Simulation summary

compound, space group, system, functional, Néel temperature in the mean-field approximation from a fit to HSE06 energies of magnetic configurations [K], Curie-Weiss temperature from HSE06 energy mapping [K], magnon bandwidth from HSE06 energy mapping [meV], spin-wave speed c from a spin model fitted to HSE06 energies of magnetic orderings [km s⁻¹]
Li6Mn2ON2S, Pc, transition: Néel, HSE06 fit to orders, 2357, -3691, 239, 65.1